{"compound": "MoTa3", "space_group": "No. 11", "method": "DFT (r2SCAN)", "colour CIELAB (L*)": 77, "colour CIELAB (a*)": 0.00, "colour CIELAB (b*)": 1, "colour CIELAB (C*)": 1}
{"compound": "2H-molybdenum disulphide", "space_group": "No. 194", "system": "C_S–Ta_Mo pair", "method": "DFT (r2SCAN)", "binding energy (positive if they attract) (C_S(0) + Ta_Mo(-1) → C_S–Ta_Mo(-1)) [eV]": -0.17, "binding energy (positive if they attract) (C_S(-1) + Ta_Mo(-1) → C_S–Ta_Mo(-2)) [eV]": -0.68}
{"compound": "Mg2ZnS3", "space_group": "Cc", "method": "DFT (r2SCAN)", "electron effective mass [electron masses]": 0.27}
{"compound": "Ba3CaRuO6", "space_group": "R-3c", "system": "(01-12) surface, ending in O over Ba, from the bulk band edges", "method": "hybrid DFT (HSE06)", "surface ionization energy [eV]": 4.2}